{"compound": "TaMoSe", "space_group": "P4/nmm, #129", "method": "optB86b-vdW", "unit cell volume (6 atoms) [Å³]": 110.0, "volume per atom [Å³]": 18.33}